DFT results

Calculations on Al1 Cd1 Pt2 (P4/mmm) with r2SCAN yield an electrical resistivity at 300 K of 5 μΩ-cm.
Calculations on Hf5 Si3 (P63/mcm) with PBEsol + spin-orbit coupling yield an electrical resistivity at 300 K of 41 μΩ-cm.
With r2SCAN, we obtain for Al16 Rh7 Sc6 (Fm-3m) an electrical resistivity at 300 K of 94 μΩ-cm.